threefold vacancy beside Nb and Si in HfO2 at Δμ(O) = −3 eV | HSE06 hybrid DFT (remark: Fermi level 2 eV below the conduction edge) | energy cost of forming the defect 4.81 eV